First-principles data

DFT (r2SCAN) run on BiInF4 [#141] finished: number of electrons in occupied 5p states per In atom = 0.5, occupied In 5p band centre relative to the VBM = -4.85 eV, number of electrons in occupied 2p states per F atom = 5.6, occupied F 2p band centre relative to the VBM = -4.77 eV
DFT (r2SCAN) run on Sr6InRu2O12 [#12] finished: number of electrons in occupied 2p states per O atom = 5.1, barycentre of the filled part of the O 2p band referenced to the Fermi energy = -3.76 eV